BEEF-vdW gives AlAu2MgCa (I-4m2) a frequency of the lowest Γ-point optical mode (negative values denote imaginary frequencies) of 57.82 cm^-1.